DFT results

DFT-HSE06 gives orthorhombic LiHSe in Ama2, No. 40 a theoretical band gap of 3.77 eV.